| Formula | Space group | System | Method | Result |
|---|---|---|---|---|
| Al4 Ga1 N5 | #87 | uniaxially strained by -4.5% along [100] | HSE06 | calculated minimum direct band gap 5.455 eV; directionally averaged hole effective mass (harmonic mean) 0.567 m0; E_strained − E_unstrained 24.80 meV atom⁻¹; σ (uniaxial, tension positive) -22.28 GPa |
| Ag1 Ca3 Ga2 | #123 | - | r2SCAN | unscreened plasma frequency 5.56 eV; root-mean-square Fermi velocity 7.95 ×10⁵ m/s; product of resistivity and mean free path 13.3 ×10⁻¹⁶ Ω m²; lowest plasma frequency ωp 4.99 eV; maximum plasma energy ħω_p 5.83 eV; resistivity × MFP along the best axis 11.9 ×10⁻¹⁶ Ω m² |